Calculated properties

orthorhombic phosphoryl bromide (Pmn2<sub>1</sub>) by rev-vdW-DF2 -> electron effective mass 1.09 m_e
trigonal PuNiCeO<sub>6</sub> (P-31c) by r2SCAN+U -> electron effective mass 15.00 m_e
triclinic AgBSe<sub>2</sub> (P-1), freestanding sheet, 1L by LDA -> electron effective mass 0.51 m_e
rhombohedral PtCdSr<sub>3</sub>O<sub>6</sub> (R-3c) by r²SCAN -> electron effective mass 0.56 m_e
KBaIrH6 (F-43m) by r²SCAN -> electron effective mass 0.77 m_e
monoclinic Yb<sub>2</sub>LiCl<sub>5</sub> (C2/c) by r²SCAN -> electron effective mass 0.39 m_e
cubic potassium astatide (Fm-3m) by r2SCAN+rVV10 -> electron effective mass 0.28 m_e
orthorhombic GaCe<sub>2</sub>LiS<sub>5</sub> (Cmc2<sub>1</sub>) by r²SCAN -> electron effective mass 0.96 m_e
monoclinic Zn<sub>3</sub>Mg<sub>4</sub>Sb<sub>2</sub>O<sub>12</sub> (C2/c) by r²SCAN -> electron effective mass 0.32 m_e
rhombohedral TcAg<sub>2</sub>Br<sub>6</sub> (R-3) by r2SCAN+rVV10 -> electron effective mass 2.80 m_e
monoclinic Al<sub>2</sub>InP<sub>2</sub>Sb (Cm) by PBEsol (remark: doubtful: the gap is so narrow that the bands may be inverted) -> electron effective mass 0.16 m_e
rhombohedral HgPb<sub>4</sub>Se<sub>5</sub> (R-3m) by PBEsol (remark: doubtful: the gap is so narrow that the bands may be inverted) -> electron effective mass 0.12 m_e